Calculated properties

Au2ZnAl [C2/m]
functional: DFT-r2SCAN
hyperbolic window width: 0.00 eV
average interband ε₂ between 800 and 2500 nm: 34